First-principles data

We ran r²SCAN with HSE06 band edges on N on O's site in LaSb3O9 [Cmcm] (site 8f at 0 0.16 0.62, in the growth that favours it most) and found that its formation energy with the Fermi level at midgap is 3.97 eV.

We ran r²SCAN with HSE06 band edges on O vacancy in Li2CaGeO4 [I-42m] (in the growth that favours it most) (remark: further charges may be stable) and found that its formation energy with the Fermi level at midgap is 1.05 eV.

We ran r²SCAN with HSE06 band edges on a S-on-O substitution in ZrO2 (zirconia) [P4_2/nmc] (under the most favorable growth conditions for the defect) (remark: further charges may be stable) and found that its formation energy with the Fermi level at midgap is 2.83 eV.

We ran r²SCAN with HSE06 band edges on a C-on-Sb substitution in niobium iron antimonide half-Heusler (under the most favorable growth conditions for the defect) (remark: further charges may be stable) and found that its formation energy with the Fermi level at midgap is 5.61 eV.

We ran r²SCAN+rVV10 with HSE06 band edges on a S-on-Se antisite in Sb4Se3S3 [Pmc2_1] (Wyck. 2a, frac. coords. 0 0.38 0.53, most defect-favoring growth limit) (remark: further charges may be stable) and found that its formation energy with the Fermi level at midgap is 0.01 eV.

We ran r²SCAN with HSE06 band edges on interstitial H in BeMgS2 [I-42d] (under the most favorable growth conditions for the defect) and found that its formation energy with the Fermi level at midgap is 2.03 eV.

When an O-on-N substitution in HfBaN2 [P4/nmm] (Wyckoff 2c, x = 0.25, y = 0.25, z = 0.68, in the chemical potential limit that most favors the defect) is calculated with r²SCAN with HSE06 band edges, the formation energy with the Fermi level at midgap is -0.89 eV.

When a vacancy on the F sublattice in Cu2SrBaSe2F2 [P4mm] (under the most favorable growth conditions for the defect) is calculated with r²SCAN with HSE06 band edges, the formation energy with the Fermi level at midgap is 2.04 eV.